Simulation summary

Q: What does r2SCAN+rVV10 give for Ra3SrSe4 [Cmmm]?
A: The closest Sr–Se contact distance is 3.24 Å and the closest Ra–Se contact distance is 3.34 Å.